r2SCAN+U gives monoclinic AsNiO<sub>3</sub> (P2<sub>1</sub>/c) a cell volume (40 atoms) of 480.0 Å³ and a volume per atom of 12.00 Å³.
DFT-r2SCAN predicts that trigonal copper gallium diselenide (P3m1) has a cell volume (4 atoms) of 88.45 Å³.
DFT-r2SCAN gives monoclinic AlCaO<sub>5</sub>Ta (P2<sub>1</sub>/c) a cell volume of 402.9 Å³ and a number of atoms in the cell of 32.
DFT-r2SCAN gives Zr2CP (P63/mmc) a cell volume of 126.7 Å³, a number of atoms in the cell of 8 and a volume per atom of 15.84 Å³.
r2SCAN+rVV10 gives trigonal Cl<sub>7</sub>INb<sub>3</sub> (P3m1) a cell volume of 275.6 Å³ and a number of atoms in the cell of 11.
DFT-PBEsol gives tetragonal As<sub>4</sub>GeSnZn<sub>2</sub> (I-42m) a cell volume of 379.0 Å³ and a number of formula units Z of 2.
DFT-PBEsol gives rhombohedral B<sub>3</sub>GaN<sub>3</sub>Sb (R3m) a cell volume (hexagonal axes, 24 atoms) of 354.3 Å³.
DFT-PBEsol predicts that cubic Al<sub>2</sub>BOSc<sub>6</sub> (Fm-3m) has a cell volume (Z = 4) of 711.8 Å³.